Compound, Symmetry, Method, Color coordinate L*, a* coordinate in CIELAB color space, Yellowness (b*), Chroma in the CIE L*a*b* colour space
rhombohedral Pd2Pt2Cu, "R-3m, no. 166", r2SCAN meta-GGA, 87, 0.00, 7, 7